Simulation summary

* Hf5NbRh4 (P4/mmm, no. 123): r2SCAN meta-GGA interband contribution to ε2 at 3 eV 11, interband contribution to ε2 at 5 eV 13
* Lu2WO6 (P2/c): r2SCAN meta-GGA high-frequency dielectric constant ε∞ (r2SCAN) 4.66
* La2TiIr4Ge3 (P-4m2, no. 115): r2SCAN meta-GGA (remark: metallic, and in good metals electrons carry most of the heat) B/G 2.86, longitudinal sound velocity vL 4.49 km/s, transverse speed of sound 2.19 km/s, vm 2.46 km/s, Debye temperature (ΘD) 275 K, κ_min 0.70 W/mK
* BaCu2Si (P6_3/mmc, no. 194): HSE06 hybrid DFT calculated energy gap 0.00 eV
* SrCuP (P-6m2, no. 187): DFT-LDA ΔHf -0.88 eV atom⁻¹
* sodium tetrachloromercurate(II) (Cmmm, no. 65): r2SCAN+rVV10 volume per atom 24.4 Å3/atom
* film of trigonal MgI2(0001) on TiO2(100) [P4_2/mnm]: r2SCAN+rVV10 with HSE06 band edges valence band offset Ev(MgI2) − Ev(TiO2) 1.62 eV, conduction band offset Ec(MgI2) − Ec(TiO2) 2.38 eV
* HgGa2Se3S (P1, no. 1): r2SCAN+rVV10 shifted to the HSE06 gap calculated offset of the absorption onset above the band gap 0.06 eV, direct-transition absorption onset at α = 10 × 10⁴ cm⁻¹ 3.07 eV, absorption coefficient at 589 nm from direct transitions 0.94 per μm, limiting efficiency of a 0.5-micrometre-thick solar cell based on the direct absorption spectrum 19.6 %
* BaZnPF (P4/nmm), Ni on Zn's site: r2SCAN with HSE06 band edges 300 K emission peak width (FWHM) for capture of a CBM electron by the +1 charge state 0.30 eV
* Ca4GaP (P4/mmm, no. 123), P_i^0 center, 24-atom supercell, elemental reference states: SevenNet-0 (machine-learned potential) ΔEf -1.07 eV
* amorphous In0.72Ga0.18Zn0.1O1.45: r2SCAN+rVV10 (remark: a learned potential made the glass) Cahill–Pohl κ_min at 300 K 0.89 W/mK, high-temperature limit of the Cahill-Pohl minimum thermal conductivity 0.99 W/mK, vL 4.93 km/s, transverse acoustic velocity 2.48 km/s
* K3Tb2SbTe6 (C2/m, no. 12): r2SCAN+rVV10 NN Sb–Te separation 3.08 Å, NN Tb–Te separation 3.10 Å, NN K–Te separation 3.48 Å
* Bi2S6O21 (P-1, no. 2): r2SCAN+rVV10 average electron effective mass 2.40 m_0
* TiPtNiZn (F222, no. 22): r2SCAN meta-GGA volume per atom 13.5 Å3/atom
* HoAl3Cl12 (P3_112, no. 151): r2SCAN+rVV10 (remark: 4f moments left out) magnetic moment per atom 0.00 μB/atom
* Ti3NbAu2C2 (P3m1, no. 156): r2SCAN meta-GGA volume per atom 14.1 Å3/atom
* Zr3Ni2Ga4 (C2/m, no. 12): r2SCAN meta-GGA gallium 4p occupation number per atom 2.4, centroid of the occupied Ga 4p PDOS (EF = 0) -2.76 eV
* Mg7Se2Te5 (R3m), +3.6% shear strain between [11-20] and [0001]: r2SCAN meta-GGA calculated Eg^dir 2.453 eV
* amorphous TeO2, interstitial Cl, mean over sites: HSE06 hybrid DFT (remark: this method missed its lab check; a learned potential made the glass; only 2 of 6 sites gave a value) vertical charge transition level above the VBM, charge +1 to 0 3.19 eV, +1 → 0 charge transition level below the conduction band bottom, atoms fixed in the relaxed structure of charge state +1 0.70 eV
* HfZrO4 (Cmmm), O vacancy, site 4j at 0 0.19 0.5: r2SCAN with HSE06 band edges (remark: further charges may be stable) full width at half maximum of the emission band at 300 K for hole capture at charge +1 0.63 eV
* Ba5SrAg3 (C2/m): r2SCAN meta-GGA volume per atom 46.5 Å3/atom
* MnFeB2 (Pmc2_1, no. 26): r2SCAN meta-GGA ΔHf -0.37 eV atom⁻¹
* K2NaPO4 (I-4): r2SCAN meta-GGA main component Vzz of the EFG tensor at O 8.15 ×10²¹ V/m², ηQ(O) 0.23, absolute value of eQV_zz/h at the oxygen nucleus 5.04 MHz, max. NQR freq. (O) 1.50 MHz
* K3SrMg2Cl9 (P-3m1, no. 164): r2SCAN+rVV10 absolute value of eQV_zz/h at the magnesium nucleus 0.370 MHz, max. NQR freq. (Mg) 0.111 MHz
* Sc2VFe3 (P6_3/mmc, no. 194): r2SCAN meta-GGA G 55.7 GPa, Young's modulus (Y) 141 GPa, Poisson coefficient 0.26, ρ_calc 5.59 g/cc, bulk modulus under hydrostatic loading 97.6 GPa, universal elastic anisotropy (AU) 0.35
* Rb3SBr (Pnma): r2SCAN+rVV10 average electron effective mass 0.39 m_0
* CsRbLa2O4 (P-6m2): r2SCAN meta-GGA Voigt–Reuss–Hill shear modulus 32.69 GPa, Young's modulus (Voigt–Reuss–Hill average) 85.03 GPa, second-order elastic constant C11 154.3 GPa, second-order elastic constant C12 58.58 GPa, second-order elastic constant C13 31.52 GPa
* hexagonal diamond silicon (P6_3/mmc, no. 194), biaxially strained by -0.75% in the (0001) plane: DFT-LDA energy relative to the unstrained structure 1.628 meV per atom, average in-plane stress (tensile positive) -1.791 GPa
* Bi2OTe2 (Cmc2_1, no. 36): DFT (PBEsol) (remark: without LO-TO splitting) top zone-centre optical mode 443 cm⁻¹
* Ti2RhGa (P4/mmm, no. 123): r2SCAN meta-GGA volume-normalised absorption cross-section of a small spherical particle in water over 400–700 nm 16 μm²/μm³, volume-normalised absorption cross-section of a small spherical particle in water over 700–1350 nm 4.9 μm²/μm³
* Sr2Cu3Zn5 (P-4m2, no. 115): r2SCAN meta-GGA R(450 nm) 62 %, R(550 nm) 75 %, R(633 nm) 78 %, R(650 nm) 79 %
* Co3CdN (Pm-3m): r2SCAN meta-GGA B0 200 GPa